DFT results

Q: What does DFT (r2SCAN) give for EuCrO4 (space group I41/amd) (at 300 K)?
A: The phonon frequency at 50% of cumulative κ_lat (grain size 100 nm) is 59 cm-1 and the phonon frequency at 90% of cumulative κ_lat (grain size 100 nm) is 133 cm-1.

Task: estimate the DFT (r2SCAN) result for YPt2/4H-SiC(000-1).
Answer: γ_int 1.02 J m-2

Q: What does DFT (r2SCAN) give for Pt12Ga3Ge (space group No. 123)?
A: The bare conduction-electron plasma energy Ep is 3.16 eV, the lowest bare plasma energy over all polarisations is 3.03 eV, the lowest plasmon energy is 21.14 eV, the total solar absorptance of an opaque surface is 41 %, the visible transmittance T_vis at a film thickness of 10 nm is 9 % and the spectral width of the hyperbolic regime is 0.00 eV.

Q: What does hybrid DFT (HSE06) give for ZnV2O2F8 (space group No. 2)?
A: The computed Eg (1L) is 5.40 eV.

Q: What does r2SCAN+rVV10 shifted to the HSE06 gap give for Cs2Ni3S4 (space group No. 194)?
A: The ordinary refractive index at 589 nm is 2.61 and the refractive index along the c axis at 589 nm is 2.44.

Task: estimate the r2SCAN shifted to the HSE06 gap+SOC result for BiBr3 (space group No. 12).
Answer: computed absorption onset energy minus bandgap 0.00 eV, photon energy at which the direct absorption coefficient reaches 10 μm⁻¹ 2.86 eV, coefficient of direct absorption for 589 nm light 0.00 per μm and theoretical maximum power conversion efficiency of a 0.5 μm thick solar cell from direct absorption 11.5 %

Q: What does HSE06+SOC give for valence-band holes in BaSiO3 (space group No. 19) (remark: The holes are so heavy that they may hop rather than move in bands, which the calculation assumes)?
A: The Seebeck coefficient at 600 K and a carrier concentration of 1e+18 cm⁻³ is 827 μV/K, the Seebeck coefficient at 600 K and a carrier concentration of 1e+19 cm⁻³ is 629 μV/K, the Seebeck coefficient at 600 K and a carrier concentration of 1e+20 cm⁻³ is 431 μV/K and the Seebeck coefficient at 600 K and a carrier concentration of 1e+21 cm⁻³ is 234 μV/K.

Q: What does r2SCAN+SOC give for valence-band holes in BaTe3 (space group No. 113) (remark: The undoped crystal's own electrons and holes change the coefficient by 10 μV/K or more up to 10¹⁹ per cm³ at 900 K, and the second set's often at heavier doping and lower temperature too. Those values hang on the gap, and on giving electrons and holes the same relaxation time. r2SCAN usually makes a gap too narrow. HSE06 gives these bands a gap of 1.38 eV)?
A: The Seebeck coefficient at room temperature and a carrier concentration of 1e+18 cm⁻³ is 672 μV/K, the Seebeck coefficient at room temperature and a carrier concentration of 1e+19 cm⁻³ is 474 μV/K, the Seebeck coefficient at room temperature and a carrier concentration of 1e+20 cm⁻³ is 284 μV/K and the Seebeck coefficient at room temperature and a carrier concentration of 1e+21 cm⁻³ is 117 μV/K.

Task: estimate the DFT (r2SCAN) result for the (11-20) surface of Cd3HgS2Se2 (space group R3m) (8.4 Å film).
Answer: E_vac − E_CBM 4.39 eV

Q: What does DFT (r2SCAN) give for VCrP2 (space group No. 164)?
A: The average atomic basin volume of vanadium from Bader analysis is 9.6 Å3, the average atomic basin volume of chromium from Bader analysis is 9.7 Å3 and the average atomic basin volume of phosphorus from Bader analysis is 18.6 Å3.

Task: estimate the DFT (r2SCAN) result for BaAg2Bi2O6 (space group C2/m).
Answer: interband imaginary permittivity ε″ at 3 eV 0.91 and interband imaginary permittivity ε″ at 5 eV 5.1

Q: What does r2SCAN+rVV10 give for C21H25NO6 (space group No. 1)?
A: The shear elastic modulus is 4.7 GPa, the elastic modulus (E) is 12.2 GPa, the Poisson's coefficient ν is 0.29, the mass density is 1.35 g/cm^3, the bulk modulus is 8.6 GPa and the universal elastic anisotropy index is 1.6.